DFT results

r²SCAN gives SrPd2Au3 (space group #191) a density of 12.25 g/cm³, an energy above competing phases of -5 meV/atom, a cohesive energy of 3.92 eV/atom and a states at Fermi level of 0.26 per eV per atom. r²SCAN+D4 predicts that BiSBr (space group Pnma) has a density of 5.71 g/cm³ and an energy above competing phases of 43 meV/atom. As measured, BiSBr (Pnma) has a density of 6.83 g/cm³ (298 K, X-ray). r²SCAN gives CaTiGeO5 (space group #15) a density of 4.13 g/cm³, an energy above competing phases of -20 meV/atom and a cohesive energy of 5.97 eV/atom. r²SCAN gives BaZnAs (space group Immm) a density of 5.54 g/cm³, an energy above competing phases of 75 meV/atom, a cohesive energy of 3.04 eV/atom and a states at Fermi level of 0.25 per eV per atom. r²SCAN+rVV10 predicts that Ba2ZnS3 (space group #62) has a density of 4.57 g/cm³, an energy above competing phases of -26 meV/atom and a cohesive energy of 4.54 eV/atom. Experimentally, it has a density of 4.5 g/cm³ (orthorhombic, experimental). r²SCAN+rVV10 gives KZnAs (space group #109) a density of 4.07 g/cm³, a cohesive energy of 2.33 eV/atom and a states at Fermi level of 0.023 per eV per atom. r²SCAN+rVV10 gives K4AgI2Cl (space group #166) a density of 2.97 g/cm³, an energy above competing phases of 90 meV/atom and a cohesive energy of 2.71 eV/atom. r²SCAN+rVV10 gives KPtBr3 (space group #14) a density of 5.18 g/cm³, an energy above competing phases of 101 meV/atom and a cohesive energy of 3.23 eV/atom. r²SCAN+U+rVV10 gives Mn2Se2O7 (space group #5) a density of 4.30 g/cm³ and an energy above competing phases of 74 meV/atom. r²SCAN predicts that ScNi4SnH (space group F-43m) has a density of 7.85 g/cm³, a cohesive energy of 4.36 eV/atom and a states at Fermi level of 0.475 per eV per atom. r²SCAN+U predicts that CrVF4 (space group #12) has a density of 3.89 g/cm³ and an energy above competing phases of 19 meV/atom. r²SCAN predicts that SrCu2O4 (space group Ibam) has a density of 4.79 g/cm³ and a cohesive energy of 4.45 eV/atom. r²SCAN+rVV10 predicts that LiEuAlF6 (space group F-43m) has a density of 4.65 g/cm³, an energy above competing phases of 25 meV/atom and a cohesive energy of 5.28 eV/atom. r²SCAN gives Na2Au3In (space group #194) a density of 9.83 g/cm³, an energy above competing phases of 34 meV/atom, a cohesive energy of 2.83 eV/atom and a states at Fermi level of 0.32 per eV per atom. r²SCAN gives Rb4CdV5O15Cl (space group #75) a density of 3.51 g/cm³, an energy above competing phases of -9 meV/atom and a cohesive energy of 5.20 eV/atom. r²SCAN+rVV10 gives Hg3Sb2O2F8 (space group #2) a density of 7.08 g/cm³, an energy above competing phases of -5 meV/atom and a cohesive energy of 3.29 eV/atom.